First-principles data

Compound; Space group; Method; Remark; Electron band mass [m₀]
CaHf2WO8; Cmmm; DFT (r2SCAN); -; 1.20
CaInBr3; Cmcm; r2SCAN+rVV10; -; 0.52
Ba2CmF8; C2/m; DFT (r2SCAN); -; 7.30
O4SiTi; I-4m2; DFT (r2SCAN); doubtful; 1.13